Calculated properties

[r2SCAN+rVV10] CrSe2 [P-3m1, #164]: layer thickness between outermost nuclei = 3.02 Å, layer strain when freed = -2.5 %, layer spacing in the crystal = 5.67 Å, shortest contact between layers = 3.46 Å
[r2SCAN+rVV10] Pb5Bi2Se2S6 [P-3m1]: layer thickness between outermost nuclei = 24.01 Å, layer strain when freed = 0.0 %, layer spacing in the crystal = 26.80 Å, shortest contact between layers = 3.69 Å
[r2SCAN+U+rVV10] NiO2 [R-3m, #166]: layer thickness between outermost nuclei = 1.89 Å, layer strain when freed = -0.2 %, layer spacing in the crystal = 4.39 Å, shortest contact between layers = 2.97 Å
[r2SCAN+rVV10] UCl2F [Cmcm, #63]: layer thickness between outermost nuclei = 2.84 Å, layer spacing in the crystal = 5.98 Å, shortest contact between layers = 3.41 Å
[r2SCAN+rVV10] ZrSiTe4 [Cmc21, #36]: layer thickness between outermost nuclei = 7.40 Å, layer spacing in the crystal = 8.05 Å, shortest contact between layers = 3.65 Å
[r2SCAN+rVV10] Ba2RuRhGe2 [P-4m2, #115]: layer thickness between outermost nuclei = 5.28 Å, layer strain when freed = -0.8 %, layer spacing in the crystal = 8.37 Å, shortest contact between layers = 4.44 Å
[r2SCAN+rVV10] Y2FeB [R3m, #160]: layer thickness between outermost nuclei = 3.48 Å, layer strain when freed = 1.6 %, layer spacing in the crystal = 7.05 Å, shortest contact between layers = 3.95 Å
[r2SCAN+rVV10] CuVP2S6 [P1, #1]: layer thickness between outermost nuclei = 3.30 Å, layer spacing in the crystal = 6.44 Å, shortest contact between layers = 3.42 Å